At the DFT (r2SCAN) level, the Cl_O-S_O associate in beta-Ga2O3 (C2/m) (remark: Cl_O–S_O(+5) may not be converged) shows an E(+5/+3) - E_VBM of 0.03 eV.